Calculated properties

Within r²SCAN with HSE06 band edges, a N atom occupying an O lattice site in Ca₄P₆O₁₉ (space group P1̄, triclinic) (Wyckoff 2i, at 0.39 0.73 0.72 in direct coordinates) is found to have an E_ZPL (electron capture, initial charge 0) of 5.53 eV, a reorganization energy for electron capture by the q = 0 defect of 1.51 eV, a mean phonon energy ħω for electron capture at q = 0 of 88 meV, a Huang–Rhys factor S (lower bound, electron capture, q = 0) of 17.1, a classical barrier for electron capture by multiphonon emission at a center of charge 0 of 2.69 eV and an E_em (radiative e⁻ capture, initial charge 0) of 4.02 eV. ordered Mg₀.₅Zn₀.₅InF₃ (space group Fm3̄m, cubic) was studied in r²SCAN, where its energy above hull (E_hull) equals 83 meV per atom, its E_coh per atom equals 3.92 eV per atom and its density ρ equals 5.24 g/cm3. Within r²SCAN with HSE06 band edges, a Se-site vacancy in Sc₂Se₃ (scandium sesquiselenide) (space group Fddd, orthorhombic) (16e site, x = 0.37, y = 0.12, z = 0.12, in the growth limit that most favours the defect) (remark: further charges may be stable) is found to have a midgap formation energy of 0.90 eV. K₂SnSb₂Se₆ (space group P3̄, trigonal) was studied in r²SCAN+rVV10, where its EFG tensor eigenvalue V_zz for Sb equals -23.3 ×10²¹ V/m², its EFG asymmetry (Sb) equals 0.00, its unsigned quadrupole coupling constant (QCC) of Sb equals 306 MHz, its highest ν_NQR(Sb) equals 91.9 MHz, its EFG tensor eigenvalue V_zz for Se equals -27.0 ×10²¹ V/m² and its EFG asymmetry (Se) equals 0.82. Ca₂SnVO₆ (space group P2₁/c, monoclinic) was studied in r²SCAN+U, where its average phonon frequency of the Ca atoms equals 215 cm-1, its average phonon frequency of the Sn atoms equals 216 cm-1, its average phonon frequency of the V atoms equals 312 cm-1 and its average phonon frequency of the O atoms equals 417 cm-1. clinopyroxene SrCoGe₂O₆ was studied in r²SCAN+U, where its elastic constant C11 equals 183 GPa, its elastic constant C12 equals 82.0 GPa, its elastic constant C13 equals 76.0 GPa, its elastic constant C22 equals 154 GPa, its elastic constant C23 equals 72.4 GPa and its elastic constant C33 equals 196 GPa. Within r²SCAN, Y2Pt4GaSn3 (space group P-4m2) is found to have a hyperbolic window width of 0.00 eV and an average interband contribution to Im(ε) in the 800–2500 nm range of 29. Electrons in Bi₆TeO₁₂ (space group R3̄, rhombohedral) was studied in HSE06 with spin–orbit coupling, where its Seebeck coefficient S at T = 300 K and doping concentration 1e+18 cm⁻³ equals -629 μV/K, its Seebeck coefficient S at T = 300 K and doping concentration 1e+19 cm⁻³ equals -431 μV/K, its Seebeck coefficient S at T = 300 K and doping concentration 1e+20 cm⁻³ equals -233 μV/K and its Seebeck coefficient S at T = 300 K and doping concentration 1e+21 cm⁻³ equals -55 μV/K. Ta₄BC (space group P2/m, monoclinic) was studied in r²SCAN, where its optical dielectric constant (real part, 633 nm) equals 7.0 and its imaginary part of the relative permittivity at 633 nm equals 20. Holes in Y₃GaS₆ (space group Cmc2₁, orthorhombic) was studied in HSE06 with spin–orbit coupling, where its Seebeck coefficient S at T = 900 K and doping concentration 1e+18 cm⁻³ equals 758 μV/K, its Seebeck coefficient S at T = 900 K and doping concentration 1e+19 cm⁻³ equals 560 μV/K, its Seebeck coefficient S at T = 900 K and doping concentration 1e+20 cm⁻³ equals 364 μV/K and its Seebeck coefficient S at T = 900 K and doping concentration 1e+21 cm⁻³ equals 185 μV/K. Within GGA-PBEsol, ordered Ga₀.₃₇₅Al₀.₆₂₅As (space group P3m1, trigonal) is found to have a wavenumber of the lowest-lying optical phonon at the Brillouin zone centre (negative if imaginary) of 31.08 cm-1, an orientation-averaged phonon thermal conductivity at 300 K of 29.16 W/mK, a lattice thermal conductivity κ_⊥ (normal to c) at 300 K of 33.12 W/mK, a lattice thermal conductivity in the c direction at 300 K of 21.25 W/mK and an average lattice thermal conductivity of the isotopically pure crystal at 300 K of 29.43 W/mK. Within r²SCAN, Y₂PtAg (space group P2₁/m, monoclinic) is found to have a theoretical fundamental gap including spin–orbit effects of 0.00 eV. PdC₄N₂H₆Br₂ (space group P2₁/c, monoclinic) was studied in r²SCAN+rVV10, where its CBM effective mass equals 38.00 m_0. Sc₆RhSn₂ (space group P6̄2m, hexagonal) was studied in r²SCAN, where its rigidity modulus equals 34.2 GPa, its elastic modulus equals 89.6 GPa, its Poisson's coefficient ν equals 0.31, its density ρ equals 5.02 g/cm3, its inverse volume compressibility equals 78.1 GPa and its A_U equals 1.1. Within r²SCAN+rVV10, Fr4Ca3Br10 (space group I4/mmm) is found to have a bromine 4p occupation number per atom of 5.8 and a DOS-weighted average of E − E_VBM over occupied Br 4p states of -0.96 eV. A sheet of Na₂TcI₆ (space group R3̄, rhombohedral) (1 monolayer) was studied in rVV10, where its E_form equals -0.8 eV per atom. A Si-site vacancy in SrY₂Si₃O₁₀ (space group P1̄, triclinic) (Wyckoff 2i, at 0.17 0.23 0.04 in direct coordinates) was studied in HSE, where its (+3/+2) charge transition level below the CBM equals 6.60 eV, its (+2/+1) charge transition level above the VBM equals 0.81 eV, its (+2/+1) charge transition level below the CBM equals 6.01 eV, its (+1/0) charge transition level above the VBM equals 1.74 eV and its (+1/0) charge transition level below the CBM equals 5.07 eV. Within r²SCAN with HSE06 band edges, a Sb-site vacancy in half-Heusler yttrium platinum antimonide (remark: further charges may be stable) is found to have a number of unpaired electrons (q = +1) of 0.00, a number of unpaired electrons (q = 0) of 1 and a number of unpaired electrons (q = -1) of 2. Interstitial H in Bi4Ta2O11 (space group P-1) (in the growth that favours it most) was studied in r²SCAN with HSE06 band edges, where its midgap formation energy equals 0.20 eV. a film of tetragonal InGaAs₂ (001) [zincblende (100)] on cubic InAs (100), coincidence cell 4 was studied in r²SCAN+rVV10 with HSE06 band edges (remark: not checked against measurements), where its ΔE_v (InGaAs₂ relative to InAs) equals 0.10 eV and its ΔE_c (InGaAs₂ relative to InAs) equals 0.37 eV. Within r²SCAN, WGa₂ (space group P6₂22, hexagonal) is found to have an E_form of 0.1 eV per atom. Within derived from AMSET without the carriers' screening of phonons (r²SCAN's bands fitted to HSE06's, with spin-orbit coupling), and from the phonons' Boltzmann equation (r²SCAN), Cu2ZnSiSe2S2 (space group C2) is found to have a maximum n-type thermoelectric figure of merit at 600 K (κ_L scaled from 300 K) of 0.12. Holes in Sn(AsO₄)F (space group Pnma, orthorhombic) was studied in r²SCAN with spin–orbit coupling, where its highest power factor normalised by the relaxation time at 300 K equals 11 ×10¹⁰ W/(m K² s), its highest power factor normalised by the relaxation time at 600 K equals 15 ×10¹⁰ W/(m K² s) and its highest power factor normalised by the relaxation time at 900 K equals 16 ×10¹⁰ W/(m K² s). HgI (space group Cmme) was studied in optB88-vdW, where its wavenumber of the lowest-lying optical phonon at the Brillouin zone centre (negative if imaginary) equals -63.05 cm-1. Within HSE, ordered Al₀.₅In₀.₅GaS₂Se (space group P1, triclinic) (uniaxial strain ε = +2.4% along [010]) is found to have a wavenumber of the lowest-lying optical phonon at the Brillouin zone centre (negative if imaginary) of 46.34 cm-1. Within HSE06 with spin–orbit coupling, electrons in CaNbF₇ (space group P2₁/m, monoclinic) (remark: The electrons are so heavy that they may hop rather than move in bands, which the calculation assumes) is found to have a Seebeck coefficient S at T = 900 K and doping concentration 1e+18 cm⁻³ of -876 μV/K, a Seebeck coefficient S at T = 900 K and doping concentration 1e+19 cm⁻³ of -678 μV/K, a Seebeck coefficient S at T = 900 K and doping concentration 1e+20 cm⁻³ of -479 μV/K and a Seebeck coefficient S at T = 900 K and doping concentration 1e+21 cm⁻³ of -280 μV/K. Ti₂WRh (space group P4/mmm, tetragonal) was studied in PET-OMat-S (machine-learned potential), where its Voigt–Reuss–Hill shear modulus equals 71.90 GPa, its E_VRH equals 191.6 GPa, its c11 equals 270.9 GPa, its c12 equals 169.6 GPa, its c13 equals 130.8 GPa and its c33 equals 309.0 GPa. Within r²SCAN with spin–orbit coupling, BiTeSe (space group C2/m, monoclinic) (remark: The undoped crystal's own electrons and holes change the coefficient by 10 μV/K or more up to 10¹⁹ per cm³ at 600 K and up to 10²⁰ at 900 K, and the second set's often at heavier doping and lower temperature too. Those values hang on the gap, and on giving electrons and holes the same relaxation time. r2SCAN usually makes a gap too narrow. HSE06 gives these bands a gap of 0.33 eV) is found to have a S (undoped, τ ∝ 1/DOS, 300 K) of 144 μV/K, a S (undoped, τ ∝ 1/DOS, 600 K) of 57 μV/K and a S (undoped, τ ∝ 1/DOS, 900 K) of 16 μV/K. MnRhTe4 (space group P2/m) was studied in r²SCAN+rVV10, where its N(E_F) with SOC equals 0.32 per eV per atom. BaHfN₂ (space group P4/nmm, tetragonal) was studied in MS2, where its E_form equals -1.4 eV per atom. A dilute Y solute in Nb₅GaSn₂ (space group I4/mcm, tetragonal) was studied in r²SCAN (remark: it replaces Nb), where its dissolution energy at saturation equals 1.58 eV and its volume change equals 10.6 Å³ per solute atom. Within GGA-PBEsol, Y₃Ag₄InSe₈ (space group C2/m, monoclinic) (remark: doubtful) is found to have a CBM effective mass of 0.24 m_0.